With r²SCAN, we obtain for MgYZn₂Hg (space group I4̄m2) a unit-cell volume of 203.0 Å³, a number of atoms in the cell of 10 and a volume per atom of 20.30 Å³.
With PBEsol, we obtain for NdGa₃ (space group Pm3̄m) a unit-cell volume of 77.29 Å³, a number of atoms in the cell of 4 and a volume per atom of 19.32 Å³.
Calculations on Tl₂InNpBr₈ (space group P2/m) with r²SCAN+U yield a unit-cell volume (Z = 1) of 448.7 Å³.
With SevenNet-l3i5 (machine-learned potential), we obtain for zinc silicon nitride (space group P3m1) a unit-cell volume (4 atoms) of 43.13 Å³.
With PET-OMat-S (machine-learned potential), we obtain for BaLa₂MgS₅ (space group I4/mcm) a unit-cell volume of 905.3 Å³ and a number of formula units Z of 4.
Calculations on Zn₆S₂Se₃Te (space group Pm) with r²SCAN yield a unit-cell volume (12 atoms) of 270.5 Å³.
With r²SCAN, we obtain for TiPdGe (space group P2₁/m) a unit-cell volume of 279.2 Å³ and a number of formula units Z of 6.
With GFN1-xTB (tight binding), we obtain for Al₄NAs₂P (space group R3m) a unit-cell volume (hexagonal axes) of 460.6 Å³, a number of atoms in the cell of 24 and a volume per atom of 19.19 Å³.
Calculations on platinous sulfide (space group P4₂/mmc) with r²SCAN yield a unit-cell volume (4 atoms) of 74.68 Å³.
Calculations on Zr₄Al₂S (space group C2/m) with r²SCAN yield a unit-cell volume of 280.4 Å³ and a number of atoms in the cell of 14.
Calculations on Ca(OTf)2 (space group R3̄) with r²SCAN+rVV10 yield a unit-cell volume (hexagonal axes, Z = 3) of 740.5 Å³.
Calculations on Rb₂WCl₆ (space group Fm3̄m) with r²SCAN yield a unit-cell volume (36 atoms) of 985.6 Å³.
Calculations on TiTaSi2 (space group R-3m) with r²SCAN yield a unit-cell volume (hexagonal axes, Z = 3) of 199.6 Å³.
Calculations on RaZn₂P₂ (space group P3̄m1) with TM yield a unit-cell volume (5 atoms) of 111.5 Å³ and a volume per atom of 22.31 Å³.
Calculations on YTl (space group R3̄m) with LDA yield a unit-cell volume (hexagonal axes) of 151.2 Å³ and a number of formula units Z of 3.
With r²SCAN+D4, we obtain for BiCO₂I₃ (space group P4mm) a unit-cell volume of 243.7 Å³ and a number of atoms in the cell of 7.
With PET-OMat-S (machine-learned potential), we obtain for wurtzite aluminum monophosphide (space group P6₃mc) a unit-cell volume of 83.54 Å³ and a number of atoms in the cell of 4.
Calculations on Fe₈AuB₈ (space group Pmmn) with r²SCAN yield a unit-cell volume of 293.8 Å³, a number of atoms in the cell of 34 and a volume per atom of 8.640 Å³.
With r²SCAN+D3(BJ), we obtain for Ag₂Zn₂AlGaSe₆ (space group P1) a unit-cell volume of 284.2 Å³, a number of atoms in the cell of 12 and a volume per atom of 23.69 Å³.
With PBEsol, we obtain for wolframite-type indium orthotantalate a unit-cell volume of 145.3 Å³ and a number of formula units Z of 2.
Calculations on HfWO₅ (space group I4mm) with PBE yield a unit-cell volume (Z = 2) of 274.5 Å³.
With PBE+U, we obtain for Sr2CoSe3O9 (space group P-1) a unit-cell volume (30 atoms) of 476.7 Å³.
With HSE06, we obtain for MgMnB₂O₅ (space group P1̄) a unit-cell volume of 179.6 Å³ and a number of formula units Z of 2.
With r²SCAN, we obtain for NaPd₆Au (space group Fm3̄m) a unit-cell volume of 495.0 Å³, a number of formula units Z of 4 and a volume per atom of 15.47 Å³.
Calculations on TiRhZn (space group P4mm) with r²SCAN yield a unit-cell volume of 87.01 Å³, a number of formula units Z of 2 and a volume per atom of 14.50 Å³.
With r²SCAN, we obtain for FrKNaSb (space group P3̄m1) a unit-cell volume of 348.6 Å³ and a number of formula units Z of 2.
Calculations on Hf₃BN₂ (space group Immm) with PET-OMAD-S (machine-learned potential) yield a unit-cell volume (12 atoms) of 145.6 Å³.
With r²SCAN0, we obtain for CsGdHgSe3 (space group Cmcm) a unit-cell volume of 773.0 Å³ and a number of formula units Z of 4.
Calculations on ZrAl₇ (space group Fm3̄m) with PBEsol yield a unit-cell volume (Z = 4) of 539.5 Å³.
With SevenNet-l3i5 (machine-learned potential), we obtain for CoNiB₂ (space group Amm2) a unit-cell volume of 63.39 Å³ and a number of formula units Z of 2.
With PBEsol, we obtain for dicalcium cuprate (space group Immm) a unit-cell volume (Z = 2) of 147.3 Å³.
With PBE, we obtain for ScAlN₂ (space group I4₁/amd) a unit-cell volume of 162.2 Å³, a number of atoms in the cell of 16 and a volume per atom of 10.14 Å³.